{"formula": "CuHg₂AlS₄", "sg": "I4̄, tetragonal", "case": "hole trapped by its own lattice distortion", "xc": "r²SCAN", "remark": "no self-trapped carrier was found", "self-trapping energy [eV]": 0.00}
{"formula": "ordered Ga₀.₂Al₀.₈Sb", "sg": "Imm2, orthorhombic", "case": "self-trapped electron polaron", "xc": "r²SCAN+rVV10", "remark": "no self-trapped carrier was found", "self-trapping energy [eV]": 0.00}
{"formula": "SrGa₂As₂", "sg": "P2/m, monoclinic", "case": "hole trapped by its own lattice distortion", "xc": "r²SCAN", "remark": "no self-trapped carrier was found", "self-trapping energy [eV]": 0.00}
{"formula": "La₃CuGeS₇", "sg": "P6₃, hexagonal", "case": "self-trapped electron polaron", "xc": "r²SCAN", "self-trapping energy [eV]": 0.11, "level position below the CBM [eV]": 0.72, "structural distortion energy ΔE_dist [eV]": 0.61}